{"formula": "La2ThGeNb2O12", "sg": "C2/c", "case": "temperature: 600", "xc": "r²SCAN", "lattice thermal conductivity along the c axis at 600 K (BTE, r2SCAN) [W m-1 K-1]": 1.42}